First-principles data

Formula; Space group; System; Method; Remark; Result
AgInSSe; Cc; -; r2SCAN+rVV10 and r2SCAN; -; "piezoelectric stress coefficient e33 maximized over crystal orientation 0.42 C m⁻²; maximum longitudinal piezoelectric coefficient d33* 10.9 pC/N; largest piezoelectric shear constant d 24.0 pC/N; maximum g33 over all directions 110 mV m/N; maximum piezoelectric coupling k² for the thickness mode 2.4 %; maximum thickness-shear-mode (TSM) coupling coefficient k² 6.3 %"
BaCu4N2; R-3m; -; r²SCAN; -; E_f -0.1 eV atom⁻¹
Ca2GePt; Amm2; -; r²SCAN; -; worst-axis ρ0λ 64.9 ×10⁻¹⁶ Ω m²
BiO14Ru4Y3; R-3m; -; PBEsol+U; -; "electronic part of the relative permittivity (εel) 8.63; vibrational part of the static dielectric constant 17.5; refractive index (RI) 2.94; refractive index anisotropy (Δn) 0.261; reflectance in the transparent region below the gap 0.242; αel 44.9 Å³ per formula unit"
Cr5B3(001) with a Bi(0001) overlayer; -; -; r2SCAN+rVV10; -; "interfacial work of separation 2.41 J/m2; shortest film–substrate distance 2.61 Å; junction contact potential -0.30 eV"
largely disordered Ca on top of amorphous ZrO2, interfacial oxygen 7 nm⁻²; -; -; r2SCAN with HSE06 band edges; "a learned potential made the glass; doubtful"; φBp 4.392 eV
BiF5Ge; P1; -; HSE06; -; computed E_gap 5.3 eV
RbOsV2O8; C2/m; -; r²SCAN; -; "electric field gradient Vzz at Rb -3.07 ×10²¹ V/m²; rubidium electric field gradient (EFG) asymmetry parameter 0.15; Rb NQCC (absolute value) 9.91 MHz; Rb NQR frequency ν_NQR (highest line) 4.97 MHz; electric field gradient Vzz at V 2.21 ×10²¹ V/m²; vanadium electric field gradient (EFG) asymmetry parameter 0.94"
CaLa2ThN4; I4/mmm; -; HSE06; -; computed E_gap 1.1 eV
Pb2CdI6; P-31m; at 300 K; r2SCAN+rVV10; -; "κL ∥ a (within one 100 nm grain) 0.64 W m-1 K-1; single-grain lattice thermal conductivity κl (b axis, 100 nm grain) 0.64 W m-1 K-1; grain-interior phonon thermal conductivity parallel to c at 100 nm grain size 0.26 W m-1 K-1"
layered perovskite distrontium titanate; -; H_i, in the growth that favours it most; r2SCAN with HSE06 band edges; further charges may be stable; formation energy for EF in the middle of the band gap 0.11 eV
Hf2(CN2)F6; I222; -; r2SCANh; -; "computed smallest direct band-gap energy Eg,dir 4.78 eV; computed band gap in the presence of spin-orbit coupling 4.51 eV; density ρ 6.85 g/cm³; energy relative to competing phases 65 meV per atom"
platinum monosulfide; P42/m; -; r²SCAN; -; "Fröhlich polaron binding energy Ep (hole) 2 meV; Fröhlich binding energy for electrons 2 meV"
CuSe3SnY; P21/m; -; HSE06; -; "computed smallest direct band-gap energy Eg,dir 2.13 eV; computed band gap in the presence of spin-orbit coupling 1.81 eV; computed lowest direct bandgap including spin-orbit interaction 2.06 eV"
TiNb2Ir9; P4/mmm; -; r²SCAN; -; "plasma energy 5.25 eV; Fermi-surface rms average of vF 5.90 ×10⁵ m/s; ρ0λ product 11.7 ×10⁻¹⁶ Ω m²; minimum plasma frequency 4.95 eV; maximum Drude plasma frequency 5.39 eV; ρλ along the most favorable axis 11.0 ×10⁻¹⁶ Ω m²"
C2H4B7N7; Pm; -; r2SCAN+rVV10; -; E_f -1.0 eV atom⁻¹